AM05 predicts that the Li-La compound Li3La in Pm-3m, #221 has a volume of the unit cell of 107.0 Å³ and a number of formula units Z of 1.